Calculated properties

Q: What does r2SCAN+rVV10 give for InSn2Se3 in Immm, #71 (remark: metallic, and in good metals electrons carry most of the heat)?
A: The bulk over shear modulus is 2.32, the longitudinal sound speed is 3.79 km/s, the transverse sound speed is 1.98 km/s, the mean sound speed is 2.21 km/s, the Debye temperature is 222 K and the minimum lattice thermal conductivity is 0.49 W/(m K).

Task: estimate the r2SCAN result for Rh2PtGa2 in P-3m1, #164 (remark: metallic, and in good metals electrons carry most of the heat).
Answer: bulk over shear modulus 3.11, longitudinal sound speed 4.72 km/s, transverse sound speed 2.24 km/s, mean sound speed 2.52 km/s, Debye temperature 303 K and minimum lattice thermal conductivity 0.83 W/(m K)

Task: estimate the r2SCAN result for Ti4Ru3Rh in Pmmm (remark: metallic, and in good metals electrons carry most of the heat).
Answer: bulk over shear modulus 2.14, longitudinal sound speed 6.52 km/s, transverse sound speed 3.49 km/s, mean sound speed 3.90 km/s, Debye temperature 477 K and minimum lattice thermal conductivity 1.3 W/(m K)

Task: estimate the r2SCAN result for Y3Ag4Zn2 in Amm2, #38 (remark: metallic, and in good metals electrons carry most of the heat).
Answer: bulk over shear modulus 3.68, longitudinal sound speed 3.87 km/s, transverse sound speed 1.73 km/s, mean sound speed 1.95 km/s, Debye temperature 210 K and minimum lattice thermal conductivity 0.53 W/(m K)

Q: What does r2SCAN give for ScNi4B in P6/mmm, #191 (remark: metallic, and in good metals electrons carry most of the heat)?
A: The bulk over shear modulus is 2.21, the longitudinal sound speed is 6.55 km/s, the transverse sound speed is 3.48 km/s, the mean sound speed is 3.89 km/s, the Debye temperature is 514 K and the minimum lattice thermal conductivity is 1.5 W/(m K).

Q: What does r2SCAN give for MgZrInAl in Pmmm, #47 (remark: metallic, and in good metals electrons carry most of the heat)?
A: The bulk over shear modulus is 1.36, the longitudinal sound speed is 5.64 km/s, the transverse sound speed is 3.44 km/s, the mean sound speed is 3.80 km/s, the Debye temperature is 418 K and the minimum lattice thermal conductivity is 0.95 W/(m K).

Task: estimate the r2SCAN result for Ca7Ag2Au2 in Imm2 (remark: metallic, and in good metals electrons carry most of the heat).
Answer: bulk over shear modulus 2.84, longitudinal sound speed 3.35 km/s, transverse sound speed 1.64 km/s, mean sound speed 1.84 km/s, Debye temperature 177 K and minimum lattice thermal conductivity 0.39 W/(m K)

Q: What does r2SCAN give for Fe3Si in P63/mmc (remark: metallic, and in good metals electrons carry most of the heat)?
A: The bulk over shear modulus is 2.80, the longitudinal sound speed is 5.91 km/s, the transverse sound speed is 2.90 km/s, the mean sound speed is 3.26 km/s, the Debye temperature is 431 K and the minimum lattice thermal conductivity is 1.3 W/(m K).
In the lab, Fe3Si (Fm-3m) shows a Debye temperature of 477 K.

Q: What does r2SCAN give for Mo3PtCuN in P2_13, #198 (remark: metallic, and in good metals electrons carry most of the heat)?
A: The bulk over shear modulus is 2.13, the longitudinal sound speed is 6.29 km/s, the transverse sound speed is 3.38 km/s, the mean sound speed is 3.78 km/s, the Debye temperature is 480 K and the minimum lattice thermal conductivity is 1.3 W/(m K).

Task: estimate the r2SCAN result for Ti2TaRh3 in P4/mmm, #123 (remark: metallic, and in good metals electrons carry most of the heat).
Answer: bulk over shear modulus 3.29, longitudinal sound speed 5.40 km/s, transverse sound speed 2.51 km/s, mean sound speed 2.83 km/s, Debye temperature 342 K and minimum lattice thermal conductivity 0.95 W/(m K)

Q: What does r2SCAN give for V2Co4Ni3 in C2/m, #12 (remark: metallic, and in good metals electrons carry most of the heat)?
A: The bulk over shear modulus is 2.19, the longitudinal sound speed is 6.11 km/s, the transverse sound speed is 3.25 km/s, the mean sound speed is 3.64 km/s, the Debye temperature is 486 K and the minimum lattice thermal conductivity is 1.4 W/(m K).

Q: What does r2SCAN give for Ba6RuAu in R-3 (remark: metallic, and in good metals electrons carry most of the heat)?
A: The bulk over shear modulus is 1.73, the longitudinal sound speed is 2.19 km/s, the transverse sound speed is 1.25 km/s, the mean sound speed is 1.39 km/s, the Debye temperature is 113 K and the minimum lattice thermal conductivity is 0.19 W/(m K).